C15 YbIr2 by r²SCAN -> volume of the unit cell (24 atoms) 421.7 Å³
Li3CuCl4 (space group R3m) by HSE -> volume of the unit cell (hexagonal axes) 490.8 Å³, number of atoms in the cell 24, volume per atom 20.45 Å³
In4Se3S (space group Cm, No. 8) by rev-vdW-DF2 -> volume of the unit cell 464.5 Å³, number of formula units Z 2, volume per atom 29.03 Å³
KNb3O8 (space group P21/m) by r²SCAN+rVV10 -> volume of the unit cell 367.2 Å³, number of formula units Z 2
BeMnGa4Se8 (space group P-4) by r²SCAN -> volume of the unit cell 332.1 Å³, number of atoms in the cell 14, volume per atom 23.72 Å³
CoCu (space group P-6m2, No. 187) by WC -> volume of the unit cell (Z = 1) 21.96 Å³
CuCd2GaSe4 (space group I-42m, No. 121) by r²SCAN -> volume of the unit cell (16 atoms) 402.7 Å³, volume per atom 25.17 Å³
BaNb2Ni (space group P4bm) by r²SCAN -> volume of the unit cell 2292 Å³, number of atoms in the cell 80, volume per atom 28.65 Å³
Re3Pt (space group P63/mmc) by GGA-PBE -> volume of the unit cell (8 atoms) 119.6 Å³
Zn2AuSbO6 (space group I2_12_12_1, No. 24) by r²SCAN+rVV10 -> volume of the unit cell 940.8 Å³, number of atoms in the cell 80
Zr3Ag3Hg2 (space group Pmm2, No. 25) by r²SCAN -> volume of the unit cell (Z = 1) 161.7 Å³
MgCd5S4Se2 (space group Cm) by r²SCAN -> volume of the unit cell (24 atoms) 625.4 Å³, volume per atom 26.06 Å³
In2AlGaAs4 (space group P3m1, No. 156) by PET-OMAD-S (machine-learned potential) -> volume of the unit cell 203.8 Å³, number of formula units Z 1, volume per atom 25.48 Å³
V2WC3 (space group P-62c) by PET-OMat-S (machine-learned potential) -> volume of the unit cell (Z = 2) 115.9 Å³
Hf7Ti5Sb4As2 (space group Amm2, No. 38) by r²SCAN -> volume of the unit cell (36 atoms) 700.2 Å³
BaSrGe (space group F-43m, No. 216) by DFT-LDA -> volume of the unit cell 448.8 Å³, number of formula units Z 4